Simulation summary

crystal	space group	case	functional	remark	result
Ba6Ge2ON	P2_1/c, #14	-	r²SCAN+rVV10	-	states at the Fermi level 0.74 per eV per atom
rock-salt MgO(100)/tetragonal MoO2(001) interface	-	-	r²SCAN+rVV10	an idealized interface; this method failed its lab check	inverse interface capacitance with relaxed ions -2.5 m²/F; added equivalent oxide thickness with relaxed ions -0.8 Å
FrFe(SO4)2	P-3	-	r²SCAN with spin–orbit coupling	-	magnetic anisotropy constant 0.048 MJ/m³; magnetic anisotropy energy 0.058 meV per magnetic atom
La2NiAg3	Pmm2, #25	-	r²SCAN	-	mean Bader basin volume (La) 23.3 Å³; mean Bader basin volume (Ni) 19.9 Å³; mean Bader basin volume (Ag) 25.0 Å³
NbCo2Ir	Fm-3m, #225	-	TM	-	net moment 0.84 μB/atom
Ba5Si2N6	P2_12_12_1, #19	silicon self-interstitial (Si(i))	r²SCAN with HSE06 band edges	-	zero phonon line (electron capture at charge +4) 1.63 eV; relaxation energy (electron capture at charge +4) 1.06 eV
SrCo4Si6	I-42m	-	r²SCAN	-	mean interband ε2 from 800 to 2500 nm 11
Sr2Pt4Ge3Si	P-4m2, #115	-	r²SCAN	-	volume 19.4 Å³/atom
Co4Ni15Zn	P4/mmm, #123	-	r²SCAN	-	magnetisation 0.98 T; spin polarisation at Fermi level -67 %
Ba2SeBr2	R-3m	-	r²SCAN+rVV10	-	electron mass (in the ab plane) 0.58 m_e; electron mass (along c) 1.4 m_e
Ti3ZnIn2	P4/mmm, #123	-	GGA-PBEsol	-	volume 17.2 Å³/atom
Pm-3n V3Si(110) on Pm-3m SrTiO3(110)	-	-	r²SCAN+rVV10	this method failed a lab check: work of separation	work of separation 2.55 J/m²
Mn2OF3	Pnma, #62	-	HSE	-	calculated least direct gap 2.76 eV
perovskite lanthanum rhodate	-	free carriers (electrons)	r²SCAN with spin–orbit coupling	The undoped crystal's own electrons and holes change the coefficient by 10 μV/K or more up to 10¹⁸ per cm³ at 600 K and up to 10¹⁹ at 900 K, and the second set's often at heavier doping and lower temperature too. Those values hang on the gap, and on giving electrons and holes the same relaxation time. r2SCAN usually makes a gap too narrow. HSE06 gives these bands a gap of 2.12 eV	Seebeck coefficient at 600 K (doping 1e+18 per cm³) -772 μV/K; Seebeck coefficient at 600 K (doping 1e+19 per cm³) -610 μV/K; Seebeck coefficient at 600 K (doping 1e+20 per cm³) -412 μV/K; Seebeck coefficient at 600 K (doping 1e+21 per cm³) -220 μV/K
MnPa2SeS4	C2/m	-	r²SCAN	-	sizes of spin moments (with spin-orbit coupling, Mn) 4.29 μB; sizes of spin moments (with spin-orbit coupling, Pa) 0.59 μB
F-43m GaSb(110) on Pnma SnS(100)	-	-	r²SCAN+rVV10 with HSE06 band edges	-	valence offset (film less substrate) 0.46 eV
SrMgCu	C2/m, #12	-	r²SCAN	-	bulk modulus 30 GPa
SrMg9Ag3	C2/m	-	r²SCAN	-	unscreened plasma energy of free electrons 5.00 eV; least unscreened plasma energy over polarisations 4.82 eV; lowest plasmon 9.58 eV; plasmonic quality −ε1/ε2 at 633 nm 1.4; sunlight absorbed by an opaque piece 19 %; daylight through a 10 nm film 30 %
NbRu5NiAl5	I-4m2, #119	-	HSE	-	energy of formation -0.88 eV/atom
ZrRu3B	Pm-3m	-	r²SCAN	-	states at the Fermi level per eV per atom of its element (Zr 4d) 0.12; states at the Fermi level per eV per atom of its element (Ru 4d) 0.55; states at the Fermi level per eV per atom of its element (B 2p) 0.12
scandium dioxide	C2/m, #12	sulfur dopant on an oxygen site (S(O)), 4i site, fractional coordinates 0.4, 0, 0.55, in equilibrium with the competing phases the host would decompose into	r²SCAN with HSE06 band edges	-	formation energy with Fermi level at valence band top (charge +2) 6.06 eV; formation energy with Fermi level at valence band top (charge +1) 7.80 eV; formation energy with Fermi level at valence band top (charge 0) 9.06 eV
C7H8O2S2	P2_1/c, #14	-	HSE	-	calculated band gap 3.52 eV
Ba4Mn3HfO12	R-3m, #166	-	r²SCAN+U	-	vibrational free energy (50 K) 61 meV/atom; vibrational free energy (100 K) 59 meV/atom; vibrational free energy (200 K) 48 meV/atom; vibrational free energy (298 K) 30 meV/atom; vibrational free energy (600 K) -64 meV/atom; vibrational free energy (1000 K) -244 meV/atom
In3GaO6	Ia-3, #206	-	r²SCAN	-	mean linear thermal expansion (1000 K) 9.3 ppm/K; mean linear thermal expansion (1300 K) 9.4 ppm/K